First-principles data

orthorhombic BaSr2CaO4 (space group Cmmm, orthorhombic) by DFT (r2SCAN) => unit cell volume (16 atoms) 275.9 Å³